Crystal, Method, Remark, Result
Ti(0001) with a Hf2S(0001) overlayer, r2SCAN+rVV10, -, work of separation 4.03 J/m2; shortest interatomic distance across the interface 2.79 Å; contact potential -0.201 eV
rhombohedral InSe(0001) with a Bi2O2Te(101) overlayer, r2SCAN+rVV10, -, work of separation 0.28 J/m2; shortest interatomic distance across the interface 3.39 Å
Bi2Se3O10(100) with an YCuS2(101) overlayer, r2SCAN+rVV10, -, work of separation 0.48 J/m2; shortest interatomic distance across the interface 2.16 Å; interface dipole 0.40 eV
"CdSnAs2(100) with an InGaAs2(001) [zincblende (100)] overlayer, lattice match 4", r2SCAN+rVV10, -, work of separation 1.71 J/m2; shortest interatomic distance across the interface 2.61 Å; interface dipole 0.24 eV
"I4/mmm In(110) on C2/m Nb2Se(001), fit 2", r2SCAN+rVV10, -, work of separation 0.948 J/m2; shortest interatomic distance across the interface 2.87 Å; contact potential 0.367 eV
t-HfO2(001) with a FePt(100) overlayer, r2SCAN+rVV10, this method failed a lab check: work of separation, work of separation 1.55 J/m2
hexagonal CuAlO2(10-10) with a GaP(110) overlayer, r2SCAN+rVV10, -, work of separation 0.75 J/m2; shortest interatomic distance across the interface 2.03 Å; interface dipole 0.44 eV
RbCaF3(100) with a Pt2Si(100) overlayer, r2SCAN+rVV10, this method failed a lab check: work of separation, work of separation 0.50 J/m2